First-principles data

## rock-salt HfN (Fm-3m)
GGA-PBE results
cell volume: 93.71 Å³
number of formula units Z: 4
volume per atom: 11.71 Å³

## Al5NaGe (I4/mmm)
r2SCAN+rVV10 results
cell volume V: 501.8 Å³
number of formula units Z: 4

## Li8P2Se (Immm)
r²SCAN results
conventional cell volume: 318.1 Å³
number of formula units Z: 2

## ZnCdMg2O4 (Cm)
GGA-PBE results
unit cell volume: 213.3 Å³
number of formula units Z: 2
volume per atom: 13.33 Å³

## Sc4InSiC2 (P-6m2)
HSE12s results
volume of the unit cell: 139.4 Å³
number of formula units Z: 1

## B8 AlAs
CHGNet 0.3.0 (machine-learned potential) results
unit cell volume: 74.48 Å³
number of atoms in the cell: 4

## Ba3As2Bi (P-62m)
vdW-DF3-opt1 results
volume of the conventional unit cell (Z = 2): 454.6 Å³

## BaY(BO3)(CO3) (P21/m)
GGA-PBE results
cell volume: 269.2 Å³
number of formula units Z: 2

## GaHf2Sb3 (P-4m2)
GGA-PBEsol results
cell volume: 129.2 Å³
number of formula units Z: 1

## Pb3Si3N8 (P-6)
GAM results
unit-cell volume (14 atoms): 201.7 Å³
volume per atom: 14.40 Å³

## BV2 (P-3m1)
PET-OMAD-S (machine-learned potential) results
conventional cell volume (3 atoms): 33.28 Å³
volume per atom: 11.09 Å³

## Mo2Zr3HfSi4 (Amm2)
PET-OMAD-S (machine-learned potential) results
unit cell volume (20 atoms): 332.2 Å³

## Al3CuNi2Y3 (P-62m)
GGA-PBEsol results
volume of the unit cell (Z = 1): 160.8 Å³
volume per atom: 17.87 Å³

## YCuSnS3 (P21/m)
GGA-PBEsol results
cell volume (12 atoms): 248.4 Å³

## MoNbS4 (P-6m2)
GFN1-xTB (tight binding) results
unit cell volume (Z = 1): 102.2 Å³

## CaB2O4 (Pbcn)
r²SCAN results
volume of the unit cell: 307.7 Å³
number of atoms in the cell: 28
volume per atom: 10.99 Å³